Crystal  Symmetry  Theory  Volume of the unit cell (20 atoms) [Å³]  Volume per atom [Å³]
ordered Sb₂Se₀.₅Te₂.₅  No. 44  r²SCAN-L  630.9  31.54